hexagonal RhZn15 [P-6m2, No. 187] by r2SCAN → Zn–Zn nearest-neighbor distance 2.63 Å, shortest Rh–Zn distance 2.64 Å